Computed values

beryllium telluride (110)/cubic zinc sulfide (110) interface by r2SCAN+rVV10 (remark: this method missed its lab check) => conduction band lineup (BeTe measured from ZnS) 0.88 eV
monoclinic C₁₄H₈N₂ [C2/c, no. 15] by r2SCAN+rVV10 => electron effective mass perpendicular to the ab plane 3.5 m₀, m_e* along b 3.8 m₀, electron m* (∥ a) 18 m₀
CuAu-I ordered InGaAs₂ [P4̄m2, no. 115], complex of substitutional Si on the Ga site and substitutional Sn on the In site, chemically ordered alloy by HSE06 hybrid DFT (remark: shallow levels aren't counted) => equilibrium charge state over the whole gap 2 e
iridium(111)/zinc thioaluminate (110) stack by r2SCAN+rVV10 with HSE06 band edges (remark: this method failed a lab check: a barrier's change between two metals on one substrate) => n-type Schottky barrier height 1.66 eV, p-type Schottky barrier height 1.75 eV
Ca2NbO3 [C2/m] by DFT (PBEsol) (remark: doubtful: it relaxed to a cell whose proportions differ from the given one's by over 8%) => heat of formation -2.49 eV atom⁻¹
tetragonal Al₄C₂SeS [I4̄, no. 82], substitutional Bi on the Se site by the study of a defect (r2SCAN, along one configuration coordinate) => FWHM of the defect emission band at room temperature 0.36 eV, defect electron-phonon coupling strength (Huang-Rhys S) 5.6
CsAuAsS3 [C2/m] by r2SCAN+rVV10 => As 4p electron count per atom (filled states) 2.9, S 3p electron count per atom (filled states) 4.6, sulfur 3p band centre (filled states only, valence band top at zero) -2.18 eV
rhombohedral BaAg₆F₁₂ [R3̄m, no. 166] by r2SCAN meta-GGA => E above hull 16 meV per atom, E_coh 3.30 eV atom⁻¹, crystal density 6.07 g/cc
orthorhombic WFeB [Pnma, no. 62], (103) surface plane by r2SCAN meta-GGA => surface energy per unit area 3.34 J/m2
trigonal MgBi₂O₆ [P3̄1m, no. 162] by rev-vdW-DF2 => heat of formation -1.34 eV atom⁻¹
Fe5B2Si [I4/mcm], Mg substituting for Si, 1 in 4 by HSE06 hybrid DFT => DOS within ~0.4 eV of E_F 0.270 states/eV per atom, spin polarisation of the electronic states near the Fermi level -28.25 %, total magnetization of the cell 51.26 μB, largest local spin magnetic moment μ_spin 2.870 μB
monoclinic Gd₈Sn₃O₈ [C2/m, no. 12], (205̄) surface plane, outermost layer 2 O, subsurface O by r2SCAN meta-GGA => atom-projected moment m of the Gd atoms closest to the surface 6.84 μB